DFT results

| Formula | Space group | Theory | Colour CIELAB (L*) | Colour CIELAB (a*) | Colour CIELAB (b*) | Colour CIELAB (C*) |
|---|---|---|---|---|---|---|
| Au5In2Al | Cm | DFT-r2SCAN | 89 | -1 | 4 | 4 |
| CaB12 | Fm-3m | DFT-r2SCAN | 66 | 2 | 1 | 2 |
| La2YInN | P4/mmm | r2SCAN+rVV10 | 77 | -1 | 7 | 7 |
| CaPt5As | P4/mmm, no. 123 | DFT-r2SCAN | 82 | -1 | 0.00 | 1 |
| Nb5W5Mo2 | C2/m, no. 12 | DFT-r2SCAN | 80 | 2 | 0.00 | 2 |
| Rh4AgIn5 | P4/mmm, no. 123 | DFT-r2SCAN | 76 | 1 | 3 | 4 |
| Cu4Zn3 | I4/mmm | DFT-r2SCAN | 90 | -2 | 32 | 32 |
| Ca2TlN | Cmcm, no. 63 | DFT-r2SCAN | 70 | 7 | 6 | 9 |